First-principles data

spinel GeSi₂N₄ | r²SCAN, harmonic | ratio of the lowest phonon gap's upper edge to its lower (1 if there is no gap) by r2SCAN: 1 | zero-point energy by r2SCAN: 105.4 meV per atom | vibrational entropy at 298 K by r2SCAN: 63.0 J/(mol K)
scandium titanium nitride (Sc₈Ti₁₀N₂₁) (space group No. 12) | r²SCAN, harmonic | ratio of the lowest phonon gap's upper edge to its lower (1 if there is no gap) by r2SCAN: 1 | zero-point energy by r2SCAN: 73.0 meV per atom | vibrational entropy at 298 K by r2SCAN: 612 J/(mol K)
lanthanum palladium gold silicide (LaPd₄AuSi) (space group No. 123) | r²SCAN, harmonic | ratio of the lowest phonon gap's upper edge to its lower (1 if there is no gap) by r2SCAN: 1.36 | zero-point energy by r2SCAN: 25.2 meV per atom | vibrational entropy at 298 K by r2SCAN: 275.1 J/(mol K)
Ru2Si3 (space group Pbcn) | r²SCAN, harmonic | ratio of the lowest phonon gap's upper edge to its lower (1 if there is no gap) by r2SCAN: 1.07 | zero-point energy by r2SCAN: 51.8 meV per atom | vibrational entropy at 298 K by r2SCAN: 110.5 J/(mol K)
lithium titanium nitride (LiTi₂N₃) (space group No. 71) | r²SCAN, harmonic | ratio of the lowest phonon gap's upper edge to its lower (1 if there is no gap) by r2SCAN: 1 | zero-point energy by r2SCAN: 76.3 meV per atom | vibrational entropy at 298 K by r2SCAN: 89.4 J/(mol K)
tantalum gold carbide (Ta₃Au₂C₂) (space group No. 164) | r²SCAN, harmonic | ratio of the lowest phonon gap's upper edge to its lower (1 if there is no gap) by r2SCAN: 2.63 | zero-point energy by r2SCAN: 49.2 meV per atom | vibrational entropy at 298 K by r2SCAN: 217.7 J/(mol K)
thulium silver telluride (TmAgTe₂) (space group No. 156), element: Te | r²SCAN+rVV10, harmonic | ratio of the lowest phonon gap's upper edge to its lower (1 if there is no gap) by r2SCAN: 1 | zero-point energy by r2SCAN: 17.4 meV per atom | vibrational entropy at 298 K by r2SCAN: 194.0 J/(mol K) | mean frequency of Te's vibrations by r2SCAN: 107 cm⁻¹ | mean force constant of Te by r2SCAN: 98 N/m | root-mean-square displacement of Te along one axis at 0 K by r2SCAN: 0.041 Å
ordered Hg₀.₅Zn₀.₅S (space group No. 160) | r²SCAN, harmonic | ratio of the lowest phonon gap's upper edge to its lower (1 if there is no gap) by r2SCAN: 1.18 | zero-point energy by r2SCAN: 32.7 meV per atom | vibrational entropy at 298 K by r2SCAN: 74.4 J/(mol K)
Li₂LuYFe₂H₁₂ (space group No. 122), element: Li | r²SCAN, harmonic | ratio of the lowest phonon gap's upper edge to its lower (1 if there is no gap) by r2SCAN: 1.12 | zero-point energy by r2SCAN: 156.6 meV per atom | vibrational entropy at 298 K by r2SCAN: 198 J/(mol K) | mean frequency of Li's vibrations by r2SCAN: 267 cm⁻¹ | mean force constant of Li by r2SCAN: 30 N/m | root-mean-square displacement of Li along one axis at 0 K by r2SCAN: 0.0983 Å
gadolinium telluride (Gd₄Te₇) (space group No. 3) | r²SCAN+rVV10, harmonic | ratio of the lowest phonon gap's upper edge to its lower (1 if there is no gap) by r2SCAN: 1 | zero-point energy by r2SCAN: 18.6 meV per atom | vibrational entropy at 298 K by r2SCAN: 496 J/(mol K)
Ca7SnGe16O40 (space group C2) | r²SCAN, harmonic | ratio of the lowest phonon gap's upper edge to its lower (1 if there is no gap) by r2SCAN: 1.06 | zero-point energy by r2SCAN: 73.8 meV per atom | vibrational entropy at 298 K by r2SCAN: 1107 J/(mol K)
niobium germanide (Nb₁₉Ge₅) (space group No. 47) | r²SCAN, harmonic | ratio of the lowest phonon gap's upper edge to its lower (1 if there is no gap) by r2SCAN: 1 | zero-point energy by r2SCAN: 29.5 meV per atom | vibrational entropy at 298 K by r2SCAN: 802 J/(mol K)